Calculated properties

crystal; space group; case; method; remark; result
CuInS2; Pna2_1; hole-type charge carriers; HSE06 + SOC; -; highest power factor normalised by the relaxation time at 300 K with a Seebeck coefficient of magnitude no less than 100 microvolts per K 9.7 ×10¹⁰ W/(m K² s)
Ge3RhY3; C2/m; -; DFT (r2SCAN); -; "ε″ (interband, 3 eV) 13; ε″ (interband, 5 eV) 9.5"
CaCoF4; I4/mcm; -; r2SCAN+U; -; "mean Ca Bader volume 10.9 Å^3; mean Co Bader volume 10.2 Å^3; mean F Bader volume 13.2 Å^3"
Al3Ga2Sb5; I-4m2; -; PET-MAD-S 1.6 (machine-learned potential); -; cell volume per atom 29.3 A^3/atom
Cs3O2S2Ta; Imm2; under 1.5 GPa pressure; DFT (r2SCAN); -; computed smallest direct gap 3.825 eV
C7H8N2O8; P-1; -; r2SCAN+rVV10; -; "2p orbital population per C atom (occupied states) 2.1; occupied C 2p band centre relative to the VBM -5.43 eV; 1s orbital population per H atom (occupied states) 0.4; occupied H 1s band centre relative to the VBM -6.86 eV; 2p orbital population per O atom (occupied states) 4.7; occupied O 2p band centre relative to the VBM -3.49 eV"
Nd3W2N6; I4/mmm; -; DFT (r2SCAN); -; cell volume per atom 14.0 A^3/atom
INaO3; Pnma; n-type carriers; r2SCAN + SOC; -; "maximum S²σ/τ at 300 K 10 ×10¹⁰ W/(m K² s); maximum S²σ/τ at 600 K 25 ×10¹⁰ W/(m K² s); maximum S²σ/τ at 900 K 35 ×10¹⁰ W/(m K² s)"
CHfN3Ti3; Pm-3m; -; DFT (r2SCAN); -; bulk modulus B_0 283 GPa
C16H14K2N6O5; C2; -; r2SCAN+rVV10; -; elastic modulus c46 1.5 GPa
Y2CuAs2; -; (11-20) film, about 8 Å thick (on the ordered crystal's own axes), with Au for the outermost Cu; DFT (LDA); -; WF 4.00 eV
Ca2O4Sn; Pbam; Ca on the Sn site; r2SCAN with HSE06 band edges; -; "ZPL of the conduction-band-to-defect transition (initial charge state -1) 2.39 eV; relaxation energy for electron capture in charge state -1 0.80 eV; avg. phonon energy (e⁻ capture at q = -1) 56 meV; S (Huang–Rhys, lower bound) for e⁻ capture at q = -1 14.4; classical NMP barrier (e⁻ capture, initial charge state -1) 0.79 eV; peak emission energy E_em for electron capture at charge -1 (if radiative) 1.59 eV"
AlGdO3; R-3c; for T = 300 K; DFT (r2SCAN); -; "cutoff frequency for 50% of the phonon heat transport in 100 nm grains 240 cm-1; cutoff frequency for 90% of the phonon heat transport in 100 nm grains 526 cm-1"
amorphous Al3O3N; -; H on O's site, mean over sites; hybrid DFT (HSE06); "this method missed its lab check in oxides; a learned potential made the glass"; "ε_vert(0→+1) − E_VBM 1.51 eV; vertical defect level below E_c, charge state 0 to +1 3.02 eV"
Ti3VMo; C2/m; -; DFT (r2SCAN); -; DOS(E_F) 1.11 per eV per atom
HgMg4O5; I4/m; -; hybrid DFT (HSE06); -; ΔH_f -2.15 eV/atom
A-La2O3; -; Al–N complex (Al_La–N_O); DFT (r2SCAN); the host may rearrange around N_O(+2); E_b (> 0 is attractive) for Al_La× + N_O•• → (Al_La-N_O)•• 0.98 eV
FeMo2O8Pb; C2/m; -; r2SCAN+U; -; cell volume per atom 16.1 A^3/atom
MoAl5; R-3c; Si substituting for Al (next to 9 Al and 3 Mo), 1 in 40; GAM; -; DOS near E_F (about ±0.4 eV) 0.294 states/eV per atom
Ca4AuSb3; C2/c; -; DFT (r2SCAN); -; net spin moment 0.00 μB/atom
AsGaSnSr2; P2_1/m; -; r2SCAN+rVV10; -; As 4p PDOS at E_F (states/eV/As atom) 0.017
CsKNa4Rb2Te4; I4mm; -; DFT (r2SCAN); -; "density 3.462 g cm⁻³; mean distance to the closest neighbouring atom 3.329 Å; a 7.347 Å; lattice constant c 16.80 Å; average Na-site bond length (4 nearest neighbors) 3.146 Å"
As2SrV2; I4/mmm; -; DFT (r2SCAN); -; "absolute value of the nuclear quadrupole coupling constant of vanadium 1.55 MHz; maximum vanadium nuclear quadrupole resonance (NQR) frequency 0.333 MHz; EFG V_zz (As) 1.95 ×10²¹ V/m²; EFG asymmetry (As) 0.00; absolute value of the nuclear quadrupole coupling constant of arsenic 14.7 MHz; maximum arsenic nuclear quadrupole resonance (NQR) frequency 7.33 MHz"
Ag3CaIn(100) surface; I4mm; thickness t = 10.3 Å; rev-vdW-DF2; -; DOS near E_F (about ±0.2 eV) 0.508 states/eV per atom
CdPb2S6Sn3; C2/m; -; DFT-PBEsol; -; "a 17.73 Å; lattice parameter b 4.088 Å; lattice constant c 8.168 Å; density 6.209 g cm⁻³; mean distance to the closest neighbouring atom 2.741 Å; β angle of the conventional unit cell 103.6 °"
In3Na3S8Sn; R-3m; -; DFT (r2SCAN); -; "EFG V_zz (Na) -0.30 ×10²¹ V/m²; EFG asymmetry (Na) 0.47; absolute value of the nuclear quadrupole coupling constant of sodium 0.744 MHz; maximum sodium nuclear quadrupole resonance (NQR) frequency 0.386 MHz; EFG V_zz (In) 1.61 ×10²¹ V/m²; EFG asymmetry (In) 0.41"
CTiV2; P4/nmm; -; DFT (r2SCAN); -; "density 5.49 g cm⁻³; formation energy with respect to competing phases 29 meV/atom; atomization energy per atom 5.90 eV/atom; electronic density of states at the Fermi level N(E_F) 0.67 per eV per atom"
Ga3Ir4SnY2; P-4m2; -; DFT (r2SCAN); -; resistivity × MFP, worst axis 27.4 ×10⁻¹⁶ Ω m²
Ni2Si2Sr(001) surface; Cmcm; Si termination above 2 Ni; DFT (r2SCAN); -; WF 4.83 eV
bilayer with PtSeS on top of InSe; -; -; r2SCAN+rVV10; -; "E_bind 13.0 meV/Å²; interfacial distance 3.36 Å; interface dipole (ID) 0.0848 eV"
Ca2Mg5Pt3; Cmc2_1; -; DFT (r2SCAN); -; "plasma energy ħω_p 3.63 eV; root-mean-square Fermi velocity 4.92 ×10⁵ m/s; interconnect figure of merit ρλ 19.9 ×10⁻¹⁶ Ω m²; lowest Drude plasma frequency 3.32 eV; maximum plasma frequency 3.94 eV; ρλ product along the best axis 17.2 ×10⁻¹⁶ Ω m²"
CdKTe3U; P2_1/m; -; r2SCAN+rVV10; -; "minimum Cd–Te interatomic distance 2.79 Å; minimum U–Te interatomic distance 3.14 Å; minimum K–Te interatomic distance 3.49 Å"